First-principles data

| compound | space group | theory | unit cell volume (hexagonal axes, 12 atoms) [Å³] |
|---|---|---|---|
| SnCdSSe | R3m | DFT (LDA) | 271.2 |